Computed values

DFT (r2SCAN) predicts that ordered Sr$_{3}$In$_{0.5}$Al$_{0.5}$ in I4/mmm has an E$_{coh}$ per atom of 2.26 eV/atom and a calculated density of 3.15 g cm⁻³.
DFT (r2SCAN) gives Ba$_{2}$CuMoO$_{6}$ in I4/mmm an E$_{coh}$ per atom of 5.45 eV/atom and a calculated density of 6.63 g cm⁻³.
DFT (r2SCAN) gives Th3P4-type Ce$_{3}$S$_{4}$ an E$_{coh}$ per atom of 5.79 eV/atom and a calculated density of 5.57 g cm⁻³. Experimentally, Ce3S4 (I-43d) has a cohesive energy of 987.7 kcal/mol and a density of 5.51 g/cm³ (293 K).
r2SCAN+rVV10 gives BaTeSe$_{4}$ in C2/c an E$_{coh}$ per atom of 3.36 eV/atom, a calculated density of 5.18 g cm⁻³ and a formation energy E$_{f}$ calculated with spin–orbit coupling (SOC) of -0.770 eV/atom.
r2SCAN+rVV10 gives AgBr$_{7}$ in P$\bar{1}$ an E$_{coh}$ per atom of 1.78 eV/atom and a calculated density of 4.51 g cm⁻³.
DFT (r2SCAN) predicts that Li$_{2}$UNpN$_{4}$ in I$\bar{4}$m2 has an E$_{coh}$ per atom of 5.36 eV/atom, a calculated density of 8.58 g cm⁻³ and a formation energy E$_{f}$ calculated with spin–orbit coupling (SOC) of -1.394 eV/atom.
r2SCAN+rVV10 predicts that Ba4GaN in C2/m has an E$_{coh}$ per atom of 3.24 eV/atom and a calculated density of 4.71 g cm⁻³.